tetragonal Ru$_{2}$Pt$_{2}$NiAl$_{5}$(110) surface in P4/mmm, t$_{film}$ = 6.4 Å / PBEsol+DMFT / coefficient of the T-linear term in the electronic heat capacity 8.66 mJ/(mol K²)
hexagonal MgCo$_{5}$ in P-62m / PBEsol+DMFT / coefficient of the T-linear term in the electronic heat capacity 90.06 mJ/(mol K²)
Mg$_{2}$Ni$_{3}$Si Laves phase / PBEsol+DMFT / coefficient of the T-linear term in the electronic heat capacity 6.636 mJ/(mol K²)
orthorhombic MnB$_{2}$ in Pmmn / PBEsol+DMFT / coefficient of the T-linear term in the electronic heat capacity 7.125 mJ/(mol K²) [experiment: MnB2 (P6/mmm): Sommerfeld coefficient 2.799 mJ/(mol K²)]
tetragonal Ti$_{4}$FeCo$_{3}$ in I4/mmm, I4/mmm ordered phase, 42% dissimilar pairs / PBEsol+DMFT / coefficient of the T-linear term in the electronic heat capacity 35.752 mJ/(mol K²)
Nb3V2Tl in Cmmm / PBEsol+DMFT / coefficient of the T-linear term in the electronic heat capacity 18.126 mJ/(mol K²)
tetragonal TiPtAu(110) surface in I4mm, t$_{film}$ = 4.7 Å / PBEsol+DMFT / coefficient of the T-linear term in the electronic heat capacity 6.276 mJ/(mol K²)
L12 TiAl$_{3}$ in Pm-3m, uniaxial strain ∥ [110]: -3% / PBEsol+DMFT / coefficient of the T-linear term in the electronic heat capacity 5.880 mJ/(mol K²)
trigonal V$_{2}$TiS$_{4}$Se$_{2}$ in P3m1, lattice parameters set to V$_{2}$CrS$_{4}$Se$_{2}$ values / PBEsol+DMFT / coefficient of the T-linear term in the electronic heat capacity 27.477 mJ/(mol K²)
Co4Ni in Immm / PBEsol+DMFT / coefficient of the T-linear term in the electronic heat capacity 68.70 mJ/(mol K²)
tetragonal Hf$_{2}$Fe$_{2}$RhPdAl$_{2}$ in P-4m2 / PBEsol+DMFT / coefficient of the T-linear term in the electronic heat capacity 14.480 mJ/(mol K²)
tetragonal La$_{2}$Ir$_{3}$RhGe$_{4}$ in P-4m2, at 20 GPa / PBEsol+DMFT / coefficient of the T-linear term in the electronic heat capacity 14.31 mJ/(mol K²)
monoclinic La$_{2}$Mn$_{2}$CGe$_{2}$ in C2/m / PBEsol+DMFT / coefficient of the T-linear term in the electronic heat capacity 20.342 mJ/(mol K²)
rhombohedral Ni$_{3}$AgAu$_{2}$In$_{6}$ in R-3 / PBEsol+DMFT / coefficient of the T-linear term in the electronic heat capacity 15.22 mJ/(mol K²)
tetragonal Ti$_{2}$SiAsTe$_{2}$ in P-4m2 / PBEsol+DMFT / coefficient of the T-linear term in the electronic heat capacity 6.300 mJ/(mol K²)
RuSn in Pm-3m / PBEsol+DMFT / coefficient of the T-linear term in the electronic heat capacity 0.992 mJ/(mol K²)
tetragonal Y$_{2}$PdRh in P4/mmm / PBEsol+DMFT / coefficient of the T-linear term in the electronic heat capacity 7.204 mJ/(mol K²)
γ′-TaCo$_{3}$ / PBEsol+DMFT / coefficient of the T-linear term in the electronic heat capacity 11.100 mJ/(mol K²)
Co$_{2}$Pt, (110)-oriented film, around 7 Å thick, {100} surface in the parent cubic setting, substitutional Ni on the outermost Co sites / PBEsol+DMFT / coefficient of the T-linear term in the electronic heat capacity 76.05 mJ/(mol K²)
orthorhombic CoAg$_{3}$Ti$_{3}$Al in C222 / PBEsol+DMFT / coefficient of the T-linear term in the electronic heat capacity 42.064 mJ/(mol K²)
bcc Pd / PBEsol+DMFT / coefficient of the T-linear term in the electronic heat capacity 3.399 mJ/(mol K²) [experiment: Pd (Fm-3m): Sommerfeld coefficient 9.42 mJ/(mol K²) (low-temperature calorimetry)]
orthorhombic TiCu$_{2}$ in Cmcm / PBEsol+DMFT / coefficient of the T-linear term in the electronic heat capacity 4.341 mJ/(mol K²)
triclinic Cr$_{3}$W$_{3}$B$_{8}$ in P-1 / PBEsol+DMFT / coefficient of the T-linear term in the electronic heat capacity 24.99 mJ/(mol K²)
A15 Nb$_{3}$Al in Pm-3n, uniaxial strain ∥ [001]: -1.5% / PBEsol+DMFT / coefficient of the T-linear term in the electronic heat capacity 15.928 mJ/(mol K²) [experiment: unstrained Nb3Al (Pm-3n): Sommerfeld coefficient 30.128 mJ/(mol K²) (solid-state reacted high-purity powder, annealed at 700 C)]